CH4 [I-43m], at 1 GPa / HSE06+D3 / density 0.666 g/cm³ / mean distance to the nearest neighbour 1.087 Å
MnCo<sub>2</sub>Te<sub>6</sub> [C2/m] / r2SCAN+rVV10 / density 7.06 g/cm³
chalcopyrite CuBTe<sub>2</sub> / r2SCAN+rVV10 / density 6.39 g/cm³ / cohesive energy 3.73 eV/atom
Pt<sub>2</sub>HfSe<sub>4</sub>Te<sub>2</sub> [P-3m1] / r2SCAN+rVV10 / density 8.681 g/cm³ / mean distance to the nearest neighbour 2.619 Å / lattice constant a 3.827 Å / lattice constant c 17.19 Å / mean distance from the Hf site to its 6 nearest neighbours 2.691 Å
amorphous Al<sub>28.57</sub>Mg<sub>14.29</sub>O<sub>57.14</sub> / r2SCAN+rVV10 (remark: a learned potential made the glass) / density 3.08 g/cm³
Ta3Nb3Pt2 [R-3], 2 + 2 superlattice / r2SCAN meta-GGA / density 14.58 g/cm³ / mean distance to the nearest neighbour 2.639 Å / lattice constant a 7.305 Å / lattice constant c 17.91 Å / mean distance from Nb to its 14 nearest neighbours 3.003 Å / mean distance from Ta to its 14 nearest neighbours 3.003 Å
OsThSiO [P4/nmm] / r2SCAN meta-GGA / density 11.50 g/cm³ / energy above competing phases 156 meV/atom / cohesive energy 7.33 eV/atom / states at Fermi level 0.36 per eV per atom
amorphous SiO<sub>2</sub>-B<sub>2</sub>O<sub>3</sub> (molar ratio 95.8:4.2) / r2SCAN+rVV10 (remark: a learned potential made the glass; the cells have voids) / density 2.16 g/cm³
Ta<sub>2</sub>CsO<sub>5</sub>F [P4<sub>1</sub>2<sub>1</sub>2] / r2SCAN meta-GGA / density 6.78 g/cm³ / energy above competing phases -46 meV/atom / cohesive energy 6.67 eV/atom
amorphous Ta<sub>2</sub>O<sub>5</sub>–HfO<sub>2</sub>–BaO (46 mol% Ta<sub>2</sub>O<sub>5</sub>, 39.4 mol% HfO<sub>2</sub>, 14.6 mol% BaO) / r2SCAN+rVV10 (remark: a learned potential made the glass) / density 7.844 g/cm³ / Young's modulus 96.075 GPa / mean coordination of the cations 6.242 / mean bond length 2.143 Å / formation energy -3.254 eV/atom
amorphous Si59Al35B6 oxynitride with 34% N / r2SCAN+rVV10 (remark: a learned potential made the glass) / density 2.795 g/cm³ / Young's modulus 140.090 GPa / mean coordination of the cations 4.042 / mean bond length 1.721 Å / formation energy -2.293 eV/atom
Cu<sub>3</sub>RuSi<sub>3</sub> [P6<sub>3</sub>/mmc] / r2SCAN meta-GGA / density 6.29 g/cm³ / energy above competing phases 247 meV/atom / cohesive energy 4.61 eV/atom / states at Fermi level 0.30 per eV per atom